DFT results

Q: What does r2SCAN+U give for the (100) surface of orthorhombic BaMnO₄B in Pnma, #62 (top layer half a layer of O, then B, from the bulk band edges)?
A: The surface electron affinity χ is 3.58 eV.

Q: What does r2SCAN+rVV10 give for monoclinic SrIBr₂ in C2/m, #12?
A: The formation enthalpy is -1.75 eV atom⁻¹.

Q: What does r2SCAN+rVV10 give for Li2Ge3Br8 in C2/m?
A: The formation energy relative to the convex hull is 23 meV/atom, the E_coh is 3.00 eV atom⁻¹ and the theoretical density is 4.16 g cm⁻³.

Q: What does r2SCAN+rVV10 give for monoclinic Y₆GeBi₂Te₃ in C2/m, #12?
A: The V/N is 29.2 A^3/atom.

Task: estimate the r2SCAN result for monoclinic AuPd₂AgO₄ in P2/m, #10.
Answer: minimum gold–oxygen bond distance d_min 2.02 angstrom, minimum palladium–oxygen bond distance d_min 2.02 angstrom and minimum silver–oxygen bond distance d_min 2.25 angstrom

Q: What does r2SCAN+rVV10 give for monoclinic InLaS₃ in P2₁/m, #11 (600 K)?
A: The median free path ℓ of the phonons that carry heat is 12 nm, the median group velocity vg of the heat carriers is 2.1 km/s and the median lifetime of the phonons responsible for heat conduction is 5.9 ps.

Task: estimate the PET-OMat-S (machine-learned potential) result for hexagonal In₄AuPd₇ in P6̄m2, #187.
Answer: V/N 17.5 A^3/atom

Q: What does HSE06 give for rhombohedral ReTiBiNaO₆ in R3, #146 (remark: with spin-orbit coupling)?
A: The signed distance to the hull of all other phases (positive above) is 168 meV/atom.

Task: estimate the r2SCAN+rVV10 result for P4/mbm Ta3B2(100) on P42/mnm TiO2(110) (remark: this method failed a lab check: work of separation).
Answer: ideal work of separation (W_sep) 2.74 J/m2

Q: What does r2SCAN+U give for monoclinic NiCuO₂ in C2/m, #12 (300 K)?
A: The lattice thermal conductivity (κl) along [100] is 23 W/(m·K), the lattice thermal conductivity κl in the b direction is 32 W/(m·K) and the κph ∥ c is 31 W/(m·K).

Q: What does r2SCAN give for orthorhombic NiCrB₃ in Cmcm, #63?
A: The elastic modulus c11 is 413 GPa, the elastic modulus c12 is 114 GPa, the elastic modulus c13 is 139 GPa, the elastic modulus c22 is 580 GPa, the elastic modulus c23 is 135 GPa and the elastic modulus c33 is 559 GPa.

Task: estimate the r2SCAN+rVV10 result for monoclinic TlSbO₂ in C2/c, #15.
Answer: calculated minimum vertical gap between the valence and conduction bands 2.36 eV and calculated Eg (with SOC) 1.29 eV

Q: What does r2SCAN give for rhombohedral Ti₃MgO₆ in R3, #146?
A: The formation enthalpy is -3.19 eV atom⁻¹.

Q: What does r2SCAN give for orthorhombic GaPd₂Y₂ in Immm, #71?
A: The real part of the dielectric function at 633 nm is -7.1 and the imaginary permittivity ε″ at 633 nm is 14.

Q: What does r2SCAN+U give for orthorhombic Fe₂Y₂Ba₄O₁₁ in Pmc2₁, #26?
A: The 5p orbital population per Ba atom (occupied states) is 5.9, the centre of gravity of the occupied Ba 5p states with respect to the top of the valence band is -11.13 eV, the 4d orbital population per Y atom (occupied states) is 1.3, the centre of gravity of the occupied Y 4d states with respect to the top of the valence band is -2.58 eV, the 3d orbital population per Fe atom (occupied states) is 5.7 and the centre of gravity of the occupied Fe 3d states with respect to the top of the valence band is -5.35 eV.

Q: What does GFN1-xTB (tight binding) give for trigonal Al₃InP₃As in P3m1, #156?
A: The min. optical phonon freq. at Γ (imag. as negative) is 40.82 cm^-1.